DFT results

- Co2F9LiRb3 (space group #2): r2SCAN+U total magnetic moment 0.00 μB/formula unit
- CoCuGe2Ni (space group #156): r2SCAN total magnetic moment 0.00 μB/formula unit
- Ag2HgPd3Te2 (space group #51): r2SCAN+rVV10 total magnetic moment 0.00 μB/formula unit
- Ti5NiSb3 (space group P63/mcm): r2SCAN total magnetic moment 0.00 μB/formula unit
- LaAlN2 (space group P3121): r2SCAN total magnetic moment 0.00 μB/formula unit
- C4CoSc3 (space group #71): r2SCAN total magnetic moment 0.00 μB/formula unit
- Al2NiTm5 (space group #140): r2SCAN (remark: 4f moments left out; the magnetic order is undecided) total magnetic moment 0.92 μB/formula unit
- Li2Mo2O7 (space group #15): r2SCAN+U+rVV10 total magnetic moment 0.00 μB/formula unit
- O4Pb2Ti (space group #135): r2SCAN total magnetic moment 0.00 μB/formula unit
- FeMo2O8Rb (space group #164): LAK total magnetic moment 5.00 μB/formula unit
- Al2Ge2Mg (space group #164): r2SCAN total magnetic moment 0.00 μB/formula unit
- Sb2SiO5 (space group C2/c): r2SCAN total magnetic moment 0.00 μB/formula unit
- GeSe3Tb (space group #148): r2SCAN+D4 (remark: 4f moments left out) total magnetic moment 0.00 μB/formula unit
- Ba4O6Pb (space group #167): r2SCAN total magnetic moment 0.00 μB/formula unit
- CrF6InSc (space group #5): r2SCAN total magnetic moment 4.00 μB/formula unit
- TlAsTe2 (space group Cc): r2SCAN total magnetic moment 0.00 μB/formula unit
- F6NiTa (space group #225): mBEEF (remark: another spin order may be lower) total magnetic moment 1.52 μB/formula unit
- BaUPt2 (space group Pmmn): r2SCAN total magnetic moment 0.00 μB/formula unit
- CrPt4PdP (space group P4/mmm): PBEsol (remark: another spin order may be lower) total magnetic moment 3.2 μB/formula unit
- KHf5Ta2N8 (space group P-6m2): r2SCAN total magnetic moment 0.00 μB/formula unit
- F6PuV (space group #2): r2SCAN+U total magnetic moment 7.00 μB/formula unit
- CsNdS2 (space group #166): r2SCAN+rVV10 (remark: 4f moments left out) total magnetic moment 0.00 μB/formula unit
- Ba4GaBi (space group C2/c): r2SCAN total magnetic moment 0.83 μB/formula unit
- AgF6Pd2Rb (space group #155): HSE06 total magnetic moment 0.00 μB/formula unit
- AlBa2Ga5O12Sr2Te (space group #5): r2SCAN total magnetic moment 0.00 μB/formula unit
- B3BeCo (space group #31): PBEsol total magnetic moment 0.00 μB/formula unit
- Cs2PdPt2S4 (space group #69): r2SCAN total magnetic moment 0.00 μB/formula unit
- BrCl3Ni2 (space group #12): rev-vdW-DF2 (remark: another spin order may be lower) total magnetic moment 4.00 μB/formula unit
- BeGe20Si10N40 (space group Pm): r2SCAN total magnetic moment 0.00 μB/formula unit
- Hf2O5Sn (space group #29): r2SCAN total magnetic moment 0.00 μB/formula unit
- PdAl2 (space group Fm-3m): r2SCAN total magnetic moment 0.00 μB/formula unit
- Zr2GaSi3 (space group Pmma): r2SCAN total magnetic moment 0.00 μB/formula unit